Compound, Symmetry, Method, Result
PbO2, P63mc, r²SCAN+rVV10, unit cell volume (12 atoms) 168.1 Å³
KNaSrSn, F-43m, DFT (r2SCAN), cell volume V 531.2 Å³; number of formula units Z 4; volume per atom 33.20 Å³
Tl2NbO3F, I4mm, r²SCAN+rVV10, cell volume (Z = 2) 231.7 Å³
C13H12O3, P21, r²SCAN+rVV10, conventional cell volume 518.6 Å³; number of formula units Z 2